Computed values

Compound & Symmetry & Case & Functional & Result \\
\hline
Ru2Co2Ni & P2/m & -2% biaxial strain in the (001) plane & HSE06 & density of states N(E) averaged over approximately E$_{F}$ ± 0.2 eV 0.421 states/eV per atom; degree of spin polarisation around E$_{F}$ 0.27 %; highest spin magnetic moment among all atomic sites 2.261 Bohr magnetons \\
cubic ZnCo$_{2}$Si & #225 & - & r2SCAN & density of states at the Fermi level 0.30 per eV per atom \\
tetragonal PbEu & #123 & - & r²SCAN+U & antiferromagnetic transition temperature 142 K; mean-field estimate of the ordering temperature 161 K; spin wave (SW) bandwidth W$_{SW}$ 16 meV; maximum magnon velocity 6.4 km/s \\
monoclinic Y$_{6}$AsP$_{2}$Te$_{3}$ (10$\bar{1}$) & #12 & 3 Y termination above AsP$_{2}$Te$_{3}$ & r²SCAN+rVV10 & directionally averaged tensile surface stress 1.3 N/m \\
tetragonal Rh$_{2}$TaHf$_{3}$ & #123 & - & r2SCAN & number of electrons in occupied 5d states per Hf atom 2.9; barycentre of the filled part of the Hf 5d band referenced to the Fermi energy -2.61 eV; number of electrons in occupied 5d states per Ta atom 4.0; barycentre of the filled part of the Ta 5d band referenced to the Fermi energy -1.70 eV; number of electrons in occupied 4d states per Rh atom 8.3; barycentre of the filled part of the Rh 4d band referenced to the Fermi energy -3.35 eV \\
tetragonal In$_{2}$Cu$_{2}$Pd$_{2}$TiZr & #115 & Ge on the In site (Ge$_{\mathrm{In}}$) (14-fold site), substitution level 1/8 & HSE06 & density of states N(E) averaged over approximately E$_{F}$ ± 0.4 eV 0.281 states/eV per atom \\
orthorhombic VAuCs$_{2}$S$_{4}$ & #70 & - & r²SCAN+rVV10 & avg. Bader charge (Cs) 0.83 e; avg. Bader charge (Au) 0.06 e; avg. Bader charge (V) 1.58 e; avg. Bader charge (S) -0.82 e \\
hexagonal Co$_{3}$FeLaB & #191 & - & r2SCAN & plasma frequency 3.16 eV; RMS Fermi velocity 2.63 ×10⁵ m/s; λ × ρ$_{0}$ 16.4 ×10⁻¹⁶ Ω m²; min. plasma freq. 2.40 eV; maximum Drude plasma frequency 4.28 eV; ρλ product along the best axis 10.9 ×10⁻¹⁶ Ω m² \\
hexagonal Al$_{9}$Fe$_{2}$Ca & #191 & - & r2SCAN & average spin moment m$_{s}$ per Fe site including the moments it induces 0.79 Bohr magnetons \\
tetragonal PdTi$_{3}$O & #140 & - & r2SCAN & plasma frequency 2.87 eV; RMS Fermi velocity 2.52 ×10⁵ m/s; λ × ρ$_{0}$ 16.3 ×10⁻¹⁶ Ω m²; min. plasma freq. 2.53 eV; maximum Drude plasma frequency 3.44 eV; ρλ product along the best axis 12.4 ×10⁻¹⁶ Ω m² \\
cubic RbCl(100) deposited on tetragonal Ba$_{3}$SiO$_{5}$(001) & - & - & r²SCAN+rVV10 & work of separation 0.335 J/m²; minimum atom–atom distance between film and substrate 2.84 Å; dipole-induced potential shift at the interface 0.695 eV \\
trigonal Cs$_{3}$I$_{2}$Cl & #164 & - & r²SCAN+rVV10 & electric field gradient (EFG) V$_{zz}$ at iodine nuclei 1.91 ×10²¹ V/m²; η$_{Q}$(I) 0.00; I quadrupolar coupling constant C$_{Q}$ (absolute value) 31.8 MHz; I NQR frequency ν$_{NQR}$ (highest line) 9.55 MHz; electric field gradient (EFG) V$_{zz}$ at chlorine nuclei -0.72 ×10²¹ V/m²; η$_{Q}$(Cl) 0.00 \\
KMgScTe3 & P21/m & - & r²SCAN+rVV10 & number of electrons in occupied 5p states per Te atom 5.0; centre of gravity of the occupied Te 5p states with respect to the top of the valence band -1.95 eV \\
tetragonal Cs$_{3}$Ge$_{2}$Cl$_{7}$ & #139 & - & r²SCAN+rVV10 & density of states effective mass for electrons 0.94 m₀; effective density of states at the conduction band edge at room temperature 2.3e+19 per cm³; E$_{CB2}$ − E$_{CB1}$ 0.00 eV; effective mass of a hole (m*$_{h}$) 0.19 m₀; hole DOS effective mass 0.52 m₀; hole effective density of states (Nv) at room temperature 9.5e+18 per cm³ \\
trigonal Mo$_{3}$CsI$_{3}$Cl$_{4}$ & #163 & - & r²SCAN+U+rVV10 & electric field gradient (EFG) V$_{zz}$ at molybdenum nuclei -10.4 ×10²¹ V/m²; η$_{Q}$(Mo) 0.11; Mo quadrupolar coupling constant C$_{Q}$ (absolute value) 5.52 MHz; Mo NQR frequency ν$_{NQR}$ (highest line) 1.65 MHz; electric field gradient (EFG) V$_{zz}$ at iodine nuclei 32.5 ×10²¹ V/m²; η$_{Q}$(I) 0.22 \\
Ta$_{2}$B(101) with a Cu(111) overlayer & - & - & r²SCAN+rVV10 & work of separation 4.04 J/m²; work of adhesion W$_{ad}$ (at most 2γ_metal) 3.71 J/m²; contact angle θ 0 deg; separation between the metal and substrate slabs 1.79 Å \\